DFT results

hexagonal Mg35ThB72 (space group P6/mmm)
functional: r2SCAN meta-GGA
cell volume: 1048 Å³
number of formula units Z: 1

monoclinic Sc2CaTe4 (space group P2/m)
functional: r2SCAN meta-GGA
unit cell volume (Z = 1): 222.5 Å³

tetragonal AuCsCl3 (space group I4/mcm)
functional: rev-vdW-DF2
unit-cell volume: 583.6 Å³
number of formula units Z: 4
volume per atom: 29.18 Å³

tetragonal Cu2Ir (space group I4/mmm)
functional: AM05
cell volume: 74.26 Å³
number of formula units Z: 2

orthorhombic CuCoMg (space group Imma)
functional: r2SCAN meta-GGA
unit cell volume (12 atoms): 165.0 Å³

rhombohedral GaHf2C (space group R3m)
functional: HSE06 hybrid DFT
cell volume V (hexagonal axes, Z = 3): 196.4 Å³
volume per atom: 16.37 Å³

tetragonal GaScLi2S4 (space group I-4)
functional: DFT (PBEsol)
conventional cell volume (Z = 2): 337.6 Å³

TaNbCN (space group Cm)
functional: DFT (PBEsol)
cell volume V: 87.42 Å³
number of formula units Z: 2
volume per atom: 10.93 Å³

GeI3 (space group R-3)
functional: DFT-LDA
unit cell volume (hexagonal axes, Z = 6): 916.0 Å³
volume per atom: 38.17 Å³

orthorhombic GaAu2Ge2 (space group Cmc21)
functional: r2SCAN meta-GGA
unit cell volume (20 atoms): 415.2 Å³

orthorhombic Ga4Cu4Mg3 (space group Immm)
functional: r2SCAN meta-GGA
unit cell volume: 352.4 Å³
number of formula units Z: 2

monoclinic Al3GaY3N7 (space group Cm)
functional: PET-MAD-S 1.6 (machine-learned potential)
volume of the conventional unit cell: 378.2 Å³
number of atoms in the cell: 28
volume per atom: 13.51 Å³

ferroelectric NbLiO3 (space group R3c)
functional: PET-OMat-S (machine-learned potential)
unit cell volume (hexagonal axes, Z = 6): 331.6 Å³
volume per atom: 11.05 Å³

orthorhombic SiO2 (space group Pna21)
functional: Tersoff (force field)
unit cell volume (12 atoms): 189.1 Å³
volume per atom: 15.76 Å³

monoclinic WLuN3 (space group P21/m)
functional: r2SCAN meta-GGA
cell volume V: 148.1 Å³
number of formula units Z: 2

orthorhombic Ag2KCl3 (space group Immm)
functional: SevenNet-l3i5 (machine-learned potential)
unit-cell volume: 301.4 Å³
number of formula units Z: 2
volume per atom: 25.11 Å³